First-principles data

1. K₃SiNO₃F₆ (P6₃/mmc, no. 194), n-type conduction: r²SCAN + SOC (remark: The electrons are so heavy that they may hop rather than move in bands, which the calculation assumes) S at carrier concentration 1e+18 cm⁻³ and T = 600 K -747 μV K⁻¹, S at carrier concentration 1e+19 cm⁻³ and T = 600 K -549 μV K⁻¹, S at carrier concentration 1e+20 cm⁻³ and T = 600 K -350 μV K⁻¹, S at carrier concentration 1e+21 cm⁻³ and T = 600 K -149 μV K⁻¹
2. PbSr₂ (Pnma, no. 62), p-type carriers: r²SCAN + SOC (remark: The undoped crystal's own electrons and holes change the coefficient by 10 μV/K or more up to 10¹⁹ per cm³ at 600 K and up to 10²⁰ at 900 K, and the second set's often at heavier doping and lower temperature too. Those values, of which some even have their sign reversed, hang on the gap, and on giving electrons and holes the same relaxation time. r2SCAN usually makes a gap too narrow. HSE06 gives these bands a gap of 0.12 eV) S at carrier concentration 1e+18 cm⁻³ and T = 600 K -62 μV K⁻¹, S at carrier concentration 1e+19 cm⁻³ and T = 600 K 297 μV K⁻¹, S at carrier concentration 1e+20 cm⁻³ and T = 600 K 169 μV K⁻¹, S at carrier concentration 1e+21 cm⁻³ and T = 600 K 57 μV K⁻¹
3. NdZnSbO (P4/nmm), electrons: HSE S at carrier concentration 1e+18 cm⁻³ and T = 600 K -439 μV K⁻¹, S at carrier concentration 1e+19 cm⁻³ and T = 600 K -250 μV K⁻¹, S at carrier concentration 1e+20 cm⁻³ and T = 600 K -110 μV K⁻¹, S at carrier concentration 1e+21 cm⁻³ and T = 600 K -79 μV K⁻¹
4. Mg₃CaSi₄O₁₂ (C2, no. 5), p-type carriers: HSE06 + SOC S at carrier concentration 1e+18 cm⁻³ and T = 600 K 810 μV K⁻¹, S at carrier concentration 1e+19 cm⁻³ and T = 600 K 611 μV K⁻¹, S at carrier concentration 1e+20 cm⁻³ and T = 600 K 413 μV K⁻¹, S at carrier concentration 1e+21 cm⁻³ and T = 600 K 215 μV K⁻¹
5. Na₂HPO₃ (P2₁/c, no. 14), p-type carriers: HSE06 + SOC (remark: The holes are so heavy that they may hop rather than move in bands, which the calculation assumes) S at carrier concentration 1e+18 cm⁻³ and T = 600 K 821 μV K⁻¹, S at carrier concentration 1e+19 cm⁻³ and T = 600 K 623 μV K⁻¹, S at carrier concentration 1e+20 cm⁻³ and T = 600 K 425 μV K⁻¹, S at carrier concentration 1e+21 cm⁻³ and T = 600 K 231 μV K⁻¹
6. Bi₃LuO₆ (R3̄, no. 148), p-type carriers: r²SCAN + SOC S at carrier concentration 1e+18 cm⁻³ and T = 600 K 738 μV K⁻¹, S at carrier concentration 1e+19 cm⁻³ and T = 600 K 540 μV K⁻¹, S at carrier concentration 1e+20 cm⁻³ and T = 600 K 342 μV K⁻¹, S at carrier concentration 1e+21 cm⁻³ and T = 600 K 147 μV K⁻¹
7. dipotassium rhodizonate (KC₃O₃), n-type conduction: r²SCAN + SOC (remark: The undoped crystal's own electrons and holes change the coefficient by 10 μV/K or more up to 10¹⁸ per cm³ at 900 K, and the second set's often at heavier doping and lower temperature too. Those values hang on the gap, and on giving electrons and holes the same relaxation time. r2SCAN usually makes a gap too narrow. HSE06 gives these bands a gap of 1.79 eV) S at carrier concentration 1e+18 cm⁻³ and T = 600 K -769 μV K⁻¹, S at carrier concentration 1e+19 cm⁻³ and T = 600 K -570 μV K⁻¹, S at carrier concentration 1e+20 cm⁻³ and T = 600 K -372 μV K⁻¹, S at carrier concentration 1e+21 cm⁻³ and T = 600 K -175 μV K⁻¹
8. YLaO₃ (Imma, no. 74), p-type carriers: r²SCAN + SOC S at carrier concentration 1e+18 cm⁻³ and T = 600 K 732 μV K⁻¹, S at carrier concentration 1e+19 cm⁻³ and T = 600 K 534 μV K⁻¹, S at carrier concentration 1e+20 cm⁻³ and T = 600 K 343 μV K⁻¹, S at carrier concentration 1e+21 cm⁻³ and T = 600 K 182 μV K⁻¹
9. V₃LaO₉ (P2₁/m, no. 11), p-type carriers: r²SCAN + SOC (remark: The holes are so heavy that they may hop rather than move in bands, which the calculation assumes) S at carrier concentration 1e+18 cm⁻³ and T = 600 K 800 μV K⁻¹, S at carrier concentration 1e+19 cm⁻³ and T = 600 K 602 μV K⁻¹, S at carrier concentration 1e+20 cm⁻³ and T = 600 K 403 μV K⁻¹, S at carrier concentration 1e+21 cm⁻³ and T = 600 K 202 μV K⁻¹
10. hexagonal perovskite Nb₄Ba₅O₁₅, p-type carriers: r²SCAN + SOC (remark: The holes are so heavy that they may hop rather than move in bands, which the calculation assumes) S at carrier concentration 1e+18 cm⁻³ and T = 600 K 819 μV K⁻¹, S at carrier concentration 1e+19 cm⁻³ and T = 600 K 621 μV K⁻¹, S at carrier concentration 1e+20 cm⁻³ and T = 600 K 422 μV K⁻¹, S at carrier concentration 1e+21 cm⁻³ and T = 600 K 222 μV K⁻¹
11. Pt₂Li₅H₉ (I4/mcm, no. 140), p-type carriers: r²SCAN + SOC (remark: The undoped crystal's own electrons and holes change the coefficient by 10 μV/K or more up to 10¹⁹ per cm³ at 300 K, up to 10²⁰ at 600 K and up to 10²⁰ at 900 K, and the second set's often at heavier doping and lower temperature too. Those values, of which some even have their sign reversed, hang on the gap, and on giving electrons and holes the same relaxation time. r2SCAN usually makes a gap too narrow. HSE06 gives these bands a gap of 0.78 eV) S at carrier concentration 1e+18 cm⁻³ and T = 600 K -108 μV K⁻¹, S at carrier concentration 1e+19 cm⁻³ and T = 600 K -16 μV K⁻¹, S at carrier concentration 1e+20 cm⁻³ and T = 600 K 218 μV K⁻¹, S at carrier concentration 1e+21 cm⁻³ and T = 600 K 72 μV K⁻¹
12. SnCuSm (P6₃mc, no. 186), n-type conduction: HSE S at carrier concentration 1e+18 cm⁻³ and T = 600 K -22 μV K⁻¹, S at carrier concentration 1e+19 cm⁻³ and T = 600 K -22 μV K⁻¹, S at carrier concentration 1e+20 cm⁻³ and T = 600 K -24 μV K⁻¹, S at carrier concentration 1e+21 cm⁻³ and T = 600 K -28 μV K⁻¹